DFT results

Q: What does r2SCAN give for CdMg3Ge8 (R-3m)?
A: The cell volume (hexagonal axes) is 765.2 Å³ and the number of formula units Z is 3.